Cu6GeMoS8 (P63mc); DFT-r2SCAN; energy offset between the first and second valence bands 0.00 eV
Rb2HfSe3 (Cmcm); r²SCAN+rVV10; energy offset between the first and second valence bands 0.10 eV
Mg(OH)Cl (P63mc); r²SCAN+rVV10; energy offset between the first and second valence bands 0.00 eV
Hf2ON2 (Cc); DFT-r2SCAN; energy offset between the first and second valence bands 0.32 eV
Y2GeO5 (P21/c); DFT-r2SCAN; energy offset between the first and second valence bands 0.00 eV
InGa3O6 (P-1); DFT-r2SCAN; energy offset between the first and second valence bands 0.01 eV
CaCu2O4 (Pmna); DFT-r2SCAN; energy offset between the first and second valence bands 0.00 eV
Rb2SmAcTe4 (P2/m); r²SCAN+rVV10; energy offset between the first and second valence bands 0.00 eV
K2Na2CeO4 (C2/m); DFT-r2SCAN; energy offset between the first and second valence bands 0.08 eV
Tl2PtBrCl5 (I4mm); r²SCAN+rVV10; energy offset between the first and second valence bands 0.00 eV
Cs2NaSbCl6 double perovskite; r²SCAN+rVV10; energy offset between the first and second valence bands 1.23 eV
Ca2IClF2 (P4mm); r²SCAN+rVV10; energy offset between the first and second valence bands 1.03 eV
BaZn2P2 (P-3m1); DFT-r2SCAN; energy offset between the first and second valence bands 0.00 eV
CsAuI4O12 (P-1); DFT-r2SCAN; energy offset between the first and second valence bands 0.00 eV
BaSrBiAt (R3m); r²SCAN+rVV10; energy offset between the first and second valence bands 0.00 eV
KNaThF6 (P-3); DFT-r2SCAN; energy offset between the first and second valence bands 0.00 eV